DFT results

1. In3CuLa4 in Pmm2, ε = +1% along [010], all other strain components zero: r2SCAN nearest-neighbor distance averaged over all atoms 2.997 Å, distance from lanthanum to the closest atom in its first coordination shell 3.030 Å, longest La–neighbour distance in the first coordination sphere 4.010 Å
2. cubic MgO(100) covered by hexagonal Ta2AlC(0001): r2SCAN+rVV10 with HSE06 band edges (remark: this method failed a lab check: a barrier's change between two metals on one substrate) n-type SBH 3.04 eV, p-type SBH 3.65 eV
3. InTlBa2 in Amm2: r2SCAN bulk resistivity times mean free path along the axis where the product is largest 66.9 ×10⁻¹⁶ Ω m²
4. Ba8PtAg2Au in P2/m: r2SCAN formation energy per atom -0.40 eV per atom
5. Ir3NpCa2 in R-3m: r2SCAN magnitude of the Np spin magnetic moment with spin-orbit coupling 2.40 μ_B, total spin magnetic moment with spin-orbit coupling 2.70 μB per formula unit
6. Nb3ZrLaSr3O12 in C2/c, double counting: following, bands: pbesol, kelvin: 600: PBEsol+DMFT at 600 K, paramagnetic paramagnetic DMFT band gap 0.0 eV, DMFT mass enhancement 1.53, DMFT electronic specific heat coefficient per formula unit 32.3 mJ/(mol K²), DMFT long-time local moment along one axis in the paramagnetic state, maximum over sites 0.68 μ_B, largest instantaneous local magnetic moment along one axis from DMFT 1.68 μ_B
7. Sn3Rh3Zr3Li2Na in Imm2: HSE06 softest optical mode frequency at q = 0 (negative if unstable) 102.4 cm⁻¹
8. AgBS2 in C2/c: r2SCAN+rVV10 (remark: has imaginary modes; without LO-TO splitting) ω_max(Γ) 796 cm⁻¹